Calculated properties

GGA-PBEsol gives CsRbH2Br4 (#97) a volume of the conventional unit cell (16 atoms) of 510.4 Å³ and a volume per atom of 31.90 Å³.

r²SCAN predicts that the lanthanum rhodium tin germanide La3RhSn3Ge2 (#189) has a volume of the conventional unit cell (9 atoms) of 226.5 Å³.